Simulation summary

According to DFT-r2SCAN, monoclinic SnIn2Pd8 in C2/m has an interband ε2 (0.5 eV) of 56, an interband ε2 (0.75 eV) of 23, an interband ε2 (1 eV) of 17, an interband ε2 (1.25 eV) of 18, an interband ε2 (1.5 eV) of 17 and an interband ε2 (2 eV) of 14.
According to DFT-r2SCAN, rhombohedral Sn2PSe in R-3m has an interband ε2 (0.5 eV) of 14, an interband ε2 (0.75 eV) of 3.1, an interband ε2 (1 eV) of 1.2, an interband ε2 (1.25 eV) of 1.2, an interband ε2 (1.5 eV) of 10 and an interband ε2 (2 eV) of 47.
According to DFT-r2SCAN, orthorhombic Pt6YCa5 in Cmmm has an interband ε2 (3 eV) of 5.1 and an interband ε2 (5 eV) of 5.2.
According to DFT-r2SCAN, Y4RuAu3 in P4/mmm has an interband ε2 (3 eV) of 7.4 and an interband ε2 (5 eV) of 8.3.
According to DFT-r2SCAN, orthorhombic Ir2GdB2 in Fddd has an interband ε2 (0.5 eV) of 38, an interband ε2 (0.75 eV) of 24, an interband ε2 (1 eV) of 16, an interband ε2 (1.25 eV) of 12, an interband ε2 (1.5 eV) of 10 and an interband ε2 (2 eV) of 11.
At the r2SCAN+U level, rhombohedral Cr4CaO8 in R-3m shows an interband ε2 (0.5 eV) of 9.0, an interband ε2 (0.75 eV) of 3.2, an interband ε2 (1 eV) of 1.8, an interband ε2 (1.25 eV) of 1.2, an interband ε2 (1.5 eV) of 1.1 and an interband ε2 (2 eV) of 1.1.
According to DFT-r2SCAN, orthorhombic RhScGe in Pnma has an interband ε2 (3 eV) of 14 and an interband ε2 (5 eV) of 9.2.
According to DFT-r2SCAN, AuInSn in P-1 has an interband ε2 (3 eV) of 13 and an interband ε2 (5 eV) of 3.6.
At the DFT-r2SCAN level, orthorhombic Ti4ScN6 in Cmcm shows an interband ε2 (0.5 eV) of 12, an interband ε2 (0.75 eV) of 16, an interband ε2 (1 eV) of 9.5, an interband ε2 (1.25 eV) of 5.0, an interband ε2 (1.5 eV) of 2.4 and an interband ε2 (2 eV) of 2.4.
At the DFT-r2SCAN level, monoclinic Al3AuLa3 in C2/m shows an interband ε2 (0.5 eV) of 62, an interband ε2 (0.75 eV) of 47, an interband ε2 (1 eV) of 31, an interband ε2 (1.25 eV) of 25, an interband ε2 (1.5 eV) of 23 and an interband ε2 (2 eV) of 21.
At the r2SCAN+rVV10 level, Ca2BiS in R-3m shows an interband ε2 (3 eV) of 3.7 and an interband ε2 (5 eV) of 7.2.
At the DFT-r2SCAN level, Pd17Se15 in Pm-3m shows an interband ε2 (3 eV) of 11 and an interband ε2 (5 eV) of 5.8.
According to DFT-r2SCAN, triclinic MoTa2Ti4 in P-1 has an interband ε2 (3 eV) of 17 and an interband ε2 (5 eV) of 13.
According to DFT-r2SCAN, TiTa3Mn4 in P4/mmm has an interband ε2 (3 eV) of 30 and an interband ε2 (5 eV) of 17.
According to DFT-r2SCAN, tetragonal Rh2SrB2 in I4/mmm has an interband ε2 (0.5 eV) of 39, an interband ε2 (0.75 eV) of 23, an interband ε2 (1 eV) of 17, an interband ε2 (1.25 eV) of 14, an interband ε2 (1.5 eV) of 10 and an interband ε2 (2 eV) of 12.
At the r2SCAN+U level, tetragonal ScMnAc2O6 in P4/mmm shows an interband ε2 (3 eV) of 0.26 and an interband ε2 (5 eV) of 0.88.
According to DFT-r2SCAN, W3Mo in P2/m has an interband ε2 (3 eV) of 22 and an interband ε2 (5 eV) of 24.
At the r2SCAN+rVV10 level, Y2TeSe in R3m shows an interband ε2 (3 eV) of 4.4 and an interband ε2 (5 eV) of 6.7.
At the DFT-r2SCAN level, tetragonal InIrZr2 in P4/mmm shows an interband ε2 (3 eV) of 16 and an interband ε2 (5 eV) of 15.
According to DFT-r2SCAN, monoclinic RhNb2Te4 in C2/m has an interband ε2 (0.5 eV) of 41, an interband ε2 (0.75 eV) of 24, an interband ε2 (1 eV) of 20, an interband ε2 (1.25 eV) of 20, an interband ε2 (1.5 eV) of 16 and an interband ε2 (2 eV) of 15.
According to DFT-r2SCAN, orthorhombic CuPt3Y4 in Pmm2 has an interband ε2 (0.5 eV) of 49, an interband ε2 (0.75 eV) of 43, an interband ε2 (1 eV) of 33, an interband ε2 (1.25 eV) of 27, an interband ε2 (1.5 eV) of 18 and an interband ε2 (2 eV) of 9.6.
At the DFT-r2SCAN level, orthorhombic Mg5Y6Sb in Cmmm shows an interband ε2 (3 eV) of 11 and an interband ε2 (5 eV) of 5.5.
According to DFT-r2SCAN, cubic Be22Mo in Fd-3m has an interband ε2 (0.5 eV) of 42, an interband ε2 (0.75 eV) of 30, an interband ε2 (1 eV) of 27, an interband ε2 (1.25 eV) of 31, an interband ε2 (1.5 eV) of 31 and an interband ε2 (2 eV) of 32.
According to DFT-r2SCAN, Sr2Ca2Ag15 in R-3m has an interband ε2 (3 eV) of 3.1 and an interband ε2 (5 eV) of 4.0.